Computed values

Cs2Fe2Br7 (Cm); r2SCAN+U+rVV10; effective mass of electrons normal to the (100) plane 3.9 m_e
K2NaHgF6 (P21/c); DFT-r2SCAN; electron effective mass along a direction 16° from [001] 6.6 m_e; conduction-band effective mass along b 11 m_e; effective electron mass at 16° to the a* axis 12 m_e
InAlVCl6 (P-31c); r2SCAN+U+rVV10; electron mass m* in the basal (ab) plane 1.8 m_e; effective mass of electrons along the crystallographic c axis 0.90 m_e
CmSiS3 (P2_1/c); DFT-r2SCAN; effective electron mass at 24° to the a* axis 22 m_e; conduction-band effective mass along b 28 m_e; electron m* at 3° relative to [10−1] 31 m_e
C8H6AgN3 (P2_1/c); r2SCAN+rVV10; conduction-band effective mass along b 1.4 m_e; effective mass mn* for electrons 11° away from the a axis 1.7 m_e; electron effective mass at 11° from the normal to the ab plane 4.1 m_e
Li8Sb2Te (Immm); DFT-r2SCAN; electron effective mass along the a axis 0.31 m_e; effective mass of electrons along the crystallographic c axis 0.32 m_e; conduction-band effective mass along b 0.82 m_e
CaLaAgTe3 (P2_1/m); r2SCAN+rVV10; effective mass mn* for electrons 2° away from the a axis 0.27 m_e; conduction-band effective mass along b 0.32 m_e; electron effective mass at 2° from the normal to the ab plane 2.3 m_e
BiCuIrO6 (Pc); DFT-r2SCAN; electron effective mass at 6° from the normal to the ab plane 0.85 m_e; effective mass mn* for electrons 6° away from the a axis 0.95 m_e; conduction-band effective mass along b 1.5 m_e
CoU2F10·8H2O (P2_1/c); r2SCAN+U+rVV10; effective mass of electrons along the crystallographic c axis 6.3 m_e
Sr2Ir(OH)8 (P2_1/c); DFT-r2SCAN; electron effective mass along the a axis 4.7 m_e; me* (⊥ ab) 39 m_e
YMnAlS4 (Imma); DFT-r2SCAN; electron effective mass along the a axis 0.41 m_e; conduction-band effective mass along b 0.46 m_e; effective mass of electrons along the crystallographic c axis 0.51 m_e
Ce6MnSi2S14 (P3); DFT-r2SCAN; electron mass m* in the basal (ab) plane 20 m_e; effective mass of electrons along the crystallographic c axis 13 m_e